First-principles data

CrSiSe3 (R-3); r²SCAN+rVV10 shifted to the HSE06 gap; refractive index at long wavelengths: 2.91; electronic permittivity: 8.45; refractive index at 589 nm: 3.36; birefringence at long wavelengths: 0.361; birefringence at 589 nm: 0.531; onset of direct absorption at 1 per μm: 2.37 eV
orthorhombic MgCs2Te2 (Ibam); r²SCAN+rVV10; net magnetic moment: 0.00 μB/atom
orthorhombic Ga2S3 (Pbcn); DFT (r2SCAN); lowest optical phonon at the zone centre (negative if imaginary): 76.79 cm⁻¹
12H-Ru2Cr2Ba6Na2O17; DFT (r2SCAN); elastic constant (C11): 132 GPa; elastic constant (C12): 53.6 GPa; elastic constant (C13): 46.2 GPa; elastic constant (C33): 166 GPa; elastic constant (C44): 35.1 GPa
SrMnN2 (Cmce); r²SCAN + SOC; orbital moments (spins along a, Mn): -0.015 μB; orbital moments (spins along b, Mn): -0.016 μB
monoclinic Zn2Cd2Te3Se (C2); hybrid DFT (HSE06); calculated least direct gap: 1.68 eV; density: 5.58 g/cm³; energy above competing phases: 26 meV/atom
hedenbergite (FeCaSi2O6); r²SCAN+U and HSE06; highest polar longitudinal frequency: 1133 cm-1
monoclinic C6H10CoN2O8 (C2/c); r²SCAN+U+rVV10; gap slope with pressure: -42.9 meV/GPa; calculated gap slope with log volume: 1.25 eV; calculated least direct gap slope with log volume: 0.76 eV; log moment slope with log volume: -0.01; hydrostatic bulk modulus: 29.2 GPa